DFT results

Formula	Symmetry	System	Theory	Remark	Result
tetragonal La2Ni4Al3Si	P-4m2, tetragonal	-	rVV10	-	density of states within about 0.2 eV of the Fermi level 0.747 states/eV per atom
TaRu4Al3	P4/mmm	-	LAK	-	density of states within about 0.2 eV of the Fermi level 0.471 states/eV per atom
trigonal SnTe2	P-3m1, trigonal	-	optB86b-vdW	-	density of states within about 0.2 eV of the Fermi level 0.575 states/eV per atom; mean Fermi velocity 8.765 10⁵ m/s
cubic Laves phase ZrCo2	-	+1.6% uniaxial strain along [001]	r2SCAN	-	density of states within about 0.2 eV of the Fermi level 1.223 states/eV per atom; Drude plasma energy (mean over directions) 3.840 eV; Drude plasma energy (in the basal plane) 3.822 eV; Drude plasma energy (along c) 3.876 eV; resistivity times mean free path, ρλ (mean over directions) 8.467 10⁻¹⁶ Ω m²; resistivity times mean free path, ρλ (in the basal plane) 8.622 10⁻¹⁶ Ω m²
rhombohedral Ru2Co3Ni2	R3m, rhombohedral	-	BEEF-vdW	-	density of states within about 0.2 eV of the Fermi level 1.493 states/eV per atom; spin polarisation near the Fermi level -31.43 %; largest spin moment on one atom 1.583 μB
orthorhombic MnNi2	Immm, orthorhombic	-	AM05	not the ground state	density of states within about 0.2 eV of the Fermi level 1.649 states/eV per atom; mean Fermi velocity 2.078 10⁵ m/s; spin polarisation near the Fermi level 48.85 %; largest spin moment on one atom 1.416 μB
HgTe	P6422	-	HSE06	-	density of states within about 0.2 eV of the Fermi level 0.015 states/eV per atom
rhombohedral Nb2W3	R-3m, rhombohedral	-	PBEsol	-	density of states within about 0.2 eV of the Fermi level 0.490 states/eV per atom; shear modulus (Hill average) 107.0 GPa; Young's modulus (Hill average) 283.2 GPa; elastic constant C11 402.0 GPa; elastic constant C12 190.6 GPa; elastic constant C13 205.8 GPa
tetragonal Nb5Ru	P4/mmm, tetragonal	+1.6% uniaxial strain along [100], other dimensions held	mBEEF	-	density of states within about 0.2 eV of the Fermi level 0.763 states/eV per atom; energy relative to the unstrained cell 3.380 meV/atom; uniaxial stress, positive in tension 4.622 GPa
CrCo5	C2/m	(100) surface, 3.7 Å film	PBEsol	doubtful	density of states within about 0.2 eV of the Fermi level 1.760 states/eV per atom; spin polarisation near the Fermi level -64.22 %; largest spin moment on one atom 1.530 μB
cubic W3Pb	Pm-3n, cubic	+1% biaxial strain in the (111) plane	LDA	-	density of states within about 0.2 eV of the Fermi level 0.551 states/eV per atom; energy relative to the unstrained cell 3.053 meV/atom; mean in-plane stress, positive in tension 2.881 GPa
tetragonal ZrAuIn2	P4/mmm, tetragonal	-	WC	-	density of states within about 0.2 eV of the Fermi level 0.413 states/eV per atom; mean Fermi velocity 5.796 10⁵ m/s
cubic MgScIrCu	F-43m, cubic	-	PBEsol	-	density of states within about 0.2 eV of the Fermi level 0.542 states/eV per atom; mean Fermi velocity 5.024 10⁵ m/s; shear modulus (Hill average) 40.98 GPa; Young's modulus (Hill average) 110.8 GPa; elastic constant C11 150.2 GPa; elastic constant C12 112.7 GPa
orthorhombic Nb5Bi	Cmmm, orthorhombic	(100)-oriented surface, 6.9 Å film	AM05	doubtful	density of states within about 0.2 eV of the Fermi level 0.942 states/eV per atom
cubic TaPt2	Fd-3m, cubic	-	OFR2	-	density of states within about 0.2 eV of the Fermi level 0.991 states/eV per atom
trigonal ordered Hf0.5Ti1.5GaN	P3m1, trigonal	on the lattice of HfV3Ga2N2	PBEsol	-	density of states within about 0.2 eV of the Fermi level 0.333 states/eV per atom
cubic NiGe	P213, cubic	-	rMS-RPBEl	doubtful: the average over energy may be far from the value at the Fermi level itself, and can even change the other way	density of states within about 0.2 eV of the Fermi level 0.417 states/eV per atom
cubic Pd3Ga	Pm-3m, cubic	-	PBEsol	-	density of states within about 0.2 eV of the Fermi level 0.898 states/eV per atom; mean Fermi velocity 3.264 10⁵ m/s
tetragonal BaSr4Y4	I4/mmm, tetragonal	on the lattice of BaSr4Ca4	TM	-	density of states within about 0.2 eV of the Fermi level 2.471 states/eV per atom
orthorhombic NbMo2Pt2Al4	C222, orthorhombic	at 4 GPa	HSE03	-	density of states within about 0.2 eV of the Fermi level 0.583 states/eV per atom
hexagonal Pt3Sn	P63/mmc, hexagonal	(10-10)-oriented surface, 9.8 Å film	LDA (VWN)	-	density of states within about 0.2 eV of the Fermi level 0.875 states/eV per atom
rhombohedral CuCN2	R-3m, rhombohedral	-4.5% uniaxial strain along [0001]	TM	-	density of states within about 0.2 eV of the Fermi level 0.462 states/eV per atom; mean Fermi velocity 4.070 10⁵ m/s; energy relative to the unstrained cell 17.80 meV/atom; uniaxial stress, positive in tension -12.20 GPa
rhombohedral In4NPAs2	R3m, rhombohedral	-	r2SCAN+SOC	-	density of states within about 0.2 eV of the Fermi level 0.075 states/eV per atom
cubic YRu	Pm-3m, cubic	-	WC	-	density of states within about 0.2 eV of the Fermi level 0.887 states/eV per atom; mean Fermi velocity 5.463 10⁵ m/s
cubic MnRhCoGe	F-43m, cubic	+2% uniaxial strain along [111]	HSE06	-	density of states within about 0.2 eV of the Fermi level 0.253 states/eV per atom; spin polarisation near the Fermi level 39.63 %; largest spin moment on one atom 3.871 μB
Mg4In3Cd	P4/mmm	-	AM05	-	density of states within about 0.2 eV of the Fermi level 0.353 states/eV per atom
trigonal In4Sb	P-3m1, trigonal	on the lattice of In4Bi	PBEsol	-	density of states within about 0.2 eV of the Fermi level 0.436 states/eV per atom
tetragonal SrIrNiP2	I-4m2, tetragonal	-	OFR2	-	density of states within about 0.2 eV of the Fermi level 0.787 states/eV per atom
tetragonal Co5Ir	P4/mmm, tetragonal	-	SCAN	-	density of states within about 0.2 eV of the Fermi level 0.825 states/eV per atom; spin polarisation near the Fermi level -26.78 %; largest spin moment on one atom 1.856 μB
NbRh2Cu	Fm-3m	-	r2SCAN	-	density of states within about 0.2 eV of the Fermi level 0.262 states/eV per atom; mean Fermi velocity 4.744 10⁵ m/s; Drude plasma energy (mean over directions) 3.589 eV; resistivity times mean free path, ρλ (mean over directions) 20.83 10⁻¹⁶ Ω m²
rhombohedral Hf2W3Mn	R-3m, rhombohedral	-	HSE06	-	density of states within about 0.2 eV of the Fermi level 0.361 states/eV per atom; shear modulus (Hill average) 102.9 GPa; Young's modulus (Hill average) 269.1 GPa; elastic constant C11 387.3 GPa; elastic constant C12 170.1 GPa; elastic constant C13 156.7 GPa
tetragonal Nd2MnO4	I4/mmm, tetragonal	-	r2SCAN	-	density of states within about 0.2 eV of the Fermi level 1.247 states/eV per atom; spin polarisation near the Fermi level 99.66 %; largest spin moment on one atom 4.257 μB